Calculations on ZnCu2Al2S6 [P1] with PBEsol+DMFT yield a largest lasting moment of a d shell in the paramagnet of 0.053 μB, a largest instantaneous moment of a d shell of 0.502 μB and a mass enhancement of the quasiparticles of 1.032.